Within GGA-PBEsol, Mn5Ga6 (Immm) is found to have a unit-cell volume (Z = 2) of 293.0 Å³.